DFT results

[r²SCAN shifted to the HSE06 gap] cubic CaTa2O6: absorption threshold for vertical transitions at α = 10 μm⁻¹ = 4.70 eV, direct-transition absorption coefficient α(589 nm) = 0.00 per μm, limiting efficiency of a 0.5-micrometre-thick solar cell based on the direct absorption spectrum = 0.0 %
[r²SCAN shifted to the HSE06 gap] cubic Ba2InTaO6 [#225]: absorption threshold for vertical transitions at α = 10 μm⁻¹ = 6.25 eV, direct-transition absorption coefficient α(589 nm) = 0.00 per μm, limiting efficiency of a 0.5-micrometre-thick solar cell based on the direct absorption spectrum = 0.0 %
[r²SCAN+rVV10 shifted to the HSE06 gap] Cs2CuScBr6 [Fm-3m]: absorption threshold for vertical transitions at α = 10 μm⁻¹ = 3.70 eV, direct-transition absorption coefficient α(589 nm) = 0.00 per μm, limiting efficiency of a 0.5-micrometre-thick solar cell based on the direct absorption spectrum = 0.8 %
[r²SCAN shifted to the HSE06 gap] α-Li2O: absorption threshold for vertical transitions at α = 10 μm⁻¹ = 7.48 eV, direct-transition absorption coefficient α(589 nm) = 0.00 per μm, limiting efficiency of a 0.5-micrometre-thick solar cell based on the direct absorption spectrum = 0.0 %